| compound | symmetry | case | theory | result |
|---|---|---|---|---|
| GaAl4N2P3 | I-4m2, tetragonal | +0.8% equibiaxial strain in (001) | SG4 | strain energy 0.841 meV atom⁻¹; average in-plane stress (tensile positive) 1.102 GPa |
| HfTaNbC2 | Imm2, orthorhombic | +2% (001) biaxial strain, out-of-plane dimension fixed | MACE-MPA-0 (machine-learned potential) | strain energy 17.24 meV atom⁻¹; average in-plane stress (tensile positive) 9.601 GPa |
| ordered InSe0.5S0.5 | P-6m2, hexagonal | +2% (0001) biaxial strain, out-of-plane dimension fixed | rev-vdW-DF2 | strain energy 5.870 meV atom⁻¹; average in-plane stress (tensile positive) 1.615 GPa |
| Sr2RuH6 | Fm-3m, cubic | +1% equibiaxial strain in (001) | LDA | strain energy 0.776 meV atom⁻¹; average in-plane stress (tensile positive) 1.240 GPa |
| Sn2Ge3SSe4 | R3m, rhombohedral | +2.4% (10-10) biaxial strain, out-of-plane dimension fixed | MACE-MPA-0 (machine-learned potential) | strain energy 5.819 meV atom⁻¹; average in-plane stress (tensile positive) 1.500 GPa |
| ordered Sc3Te0.5Se0.5 | Amm2, orthorhombic | +2% equibiaxial strain in (001) | r2SCAN | strain energy 8.589 meV atom⁻¹; average in-plane stress (tensile positive) 2.838 GPa |
| wurtzite cadmium oxide | - | +1% uniaxial strain parallel to [11-20] | LDA | strain energy 0.191 meV atom⁻¹; applied uniaxial stress (σ > 0 for tension) 0.409 GPa |
| GeSi2 | I-4m2, tetragonal | +2.4% strain along [001], no Poisson relaxation | LDA | strain energy 5.325 meV atom⁻¹; applied uniaxial stress (σ > 0 for tension) 3.479 GPa |
| silica | P21, monoclinic | applied [100]–[010] shear of +1.5% | Vashishta (force field) | strain energy 0.134 meV atom⁻¹; shear stress component 0.206 GPa |
| antimony trisulfide | P21/c, monoclinic | +0.8% equibiaxial strain in (010) | rVV10 | strain energy 0.688 meV atom⁻¹; average in-plane stress (tensile positive) 0.516 GPa |
| orthorhombic Cu2GeSe3 | Imm2 | -0.5% biaxial strain in the (010) plane | HSE12s | strain energy 0.417 meV atom⁻¹; average in-plane stress (tensile positive) -0.600 GPa |
| elpasolite cesium silver bismuth chloride | - | -2.4% (001) biaxial strain, out-of-plane dimension fixed | r2SCAN | strain energy 8.385 meV atom⁻¹; average in-plane stress (tensile positive) -1.929 GPa |